r2SCAN predicts that a (100)-oriented PrCuSb2 surface (space group P4/nmm) (terminated by PrCuSb2 over PrCuSb2) has a work function φ of 3.92 eV.
PBEsol gives Cd7S4Te2Se (space group Imm2) a cell volume per atom of 27.6 Å3/atom.
r2SCAN+rVV10 predicts that C2H3N3O4SZn (space group P-1) has an electron effective mass m_e* at 21° from a of 7.9 mₑ and an effective electron mass at 11° to the [1−10] direction of 22 mₑ.
r2SCAN predicts that Sc5MgIn4 (space group Pmmm) has an average Sc Bader charge of 1.20 e and an average In Bader charge of -1.45 e.
r2SCAN gives CaMg9Ag2 (space group I4_1/amd) a 4d-projected electron count per Ag site in the occupied bands of 9.9 and an occupied Ag 4d band centre relative to E_F of -5.29 eV.
PET-MAD-S 1.6 (machine-learned potential) predicts that KGaPo2 (space group I4/mcm) has a stiffness matrix element C44 of 11.49 GPa, a ν_VRH of 0.241, a polycrystalline P-wave velocity of 2.486 km s⁻¹, a v_t (polycrystal) of 1.452 km s⁻¹ and a θ_D from elastic constants of 147.3 K.
r2SCAN predicts that Ti2AlN (space group P4/nmm) has a −ΔE for reaction with Mg(s) of 0.00 eV per Mg atom and a first-stage gravimetric Mg uptake capacity of 0.0 %.
r2SCAN+rVV10 gives C15 TaV2 (space group Fd-3m) an a-axis plasma frequency of 3.32 eV, an unscreened plasma frequency along b of 3.32 eV, an unscreened plasma frequency along c of 3.32 eV and a highest Drude plasma frequency along any direction of 3.32 eV.
r2SCAN with HSE06 band edges predicts that Ge at the B position (GeB) in orthorhombic BiBO (4a (0.0, 0.82, 0.08), allowed μ_i giving the lowest defect ΔH_f) has a formation energy (charge -1, Fermi level at VBM) of 7.12 eV.
r2SCAN+U gives Gd4Mo4O11 (space group Pbam) an incompressibility of 132 GPa.
r2SCAN+rVV10 gives Li2CdGeTe4 (space group I-42m) a formation energy per atom of -0.58 eV/atom.
r2SCAN predicts that Sc5Mg2Pd2In (space group P4/mbm) has a reflectance at a wavelength of 450 nm of 49 %, a reflectance at a wavelength of 550 nm of 53 %, a reflectance at a wavelength of 633 nm of 51 % and a reflectance at a wavelength of 650 nm of 52 %.